First-principles data

With r²SCAN+U, we obtain for CuO [P4/mbm] a unit cell volume (Z = 4) of 81.52 Å³.
Calculations on BaSi7N10 [Pc] with r²SCAN yield a unit-cell volume (Z = 2) of 426.6 Å³.
With r²SCAN, we obtain for VN (vanadium(III) nitride) [P63/mmc] a unit cell volume of 35.28 Å³, a number of formula units Z of 2 and a volume per atom of 8.820 Å³.
With r²SCAN, we obtain for LiMg2Ga [Fm-3m] a cell volume (Z = 4) of 288.5 Å³.
Calculations on Sc5Ga3O12 [R3] with r²SCAN yield a cell volume (hexagonal axes) of 652.8 Å³ and a number of atoms in the cell of 60.
With PET-OMAD-S (machine-learned potential), we obtain for CSi3 [Pmn21] a unit cell volume of 114.4 Å³ and a number of formula units Z of 2.
With r²SCAN, we obtain for Ti2RhSb3 [P-4m2] a cell volume of 119.6 Å³ and a number of atoms in the cell of 6.
Calculations on Zr2MgIn [Cmmm] with LDA yield a conventional cell volume of 165.3 Å³ and a number of atoms in the cell of 8.
With r²SCAN, we obtain for AuSe [C2/m] a unit-cell volume of 200.6 Å³, a number of atoms in the cell of 8 and a volume per atom of 25.08 Å³.
Calculations on Ta5B6 [Cmmm] with r²SCAN yield a cell volume (22 atoms) of 233.9 Å³.
With r²SCAN+U, we obtain for KPuSnCl6 [P42nm] a unit-cell volume (18 atoms) of 597.6 Å³.
Calculations on LiScCoF6 [P42nm] with PBE+U yield a unit cell volume of 217.8 Å³ and a number of formula units Z of 2.
Calculations on YSc2Pt6Pd3 [C2/m] with HSEsol yield a cell volume of 377.6 Å³ and a number of atoms in the cell of 24.
Calculations on BaNiF4 (barium nickel tetrafluoride) [Cmc21] with r²SCAN yield a volume of the unit cell of 347.0 Å³, a number of formula units Z of 4 and a volume per atom of 14.46 Å³.
With r²SCAN, we obtain for Pt2NiGa [I4/mmm] a unit-cell volume (Z = 2) of 110.4 Å³.
Calculations on CaRu3SnGe [P-6m2] with PBEsol yield a unit-cell volume of 108.8 Å³ and a number of atoms in the cell of 6.
Calculations on BaLa2Cd [P4mm] with WC yield a cell volume V of 141.0 Å³ and a number of atoms in the cell of 4.
With PBEsol+D3, we obtain for MgB2Br8 [P-3m1] a volume of the conventional unit cell of 316.0 Å³ and a number of formula units Z of 1.
Calculations on InGa2AsP2 [Cc] with r²SCAN+rVV10 yield a conventional cell volume of 540.1 Å³ and a number of formula units Z of 4.
Calculations on Mn3B [P42/n] with r²SCAN yield a volume of the unit cell of 328.6 Å³ and a number of atoms in the cell of 32.
Calculations on In3GaTe2Se2 [P3m1] with PET-OMAD-S+D3(BJ) (machine-learned potential) yield a unit cell volume of 231.4 Å³ and a number of formula units Z of 1.
With LDA, we obtain for In2Ga2P3As [P3m1] a unit cell volume of 183.1 Å³, a number of formula units Z of 1 and a volume per atom of 22.89 Å³.
Calculations on YTi4N6 [Cmcm] with r²SCAN yield a unit cell volume of 462.0 Å³ and a number of formula units Z of 4.
Calculations on Al [Fm-3m] with r²SCAN yield a unit cell volume of 63.46 Å³, a number of atoms in the cell of 4 and a volume per atom of 15.87 Å³.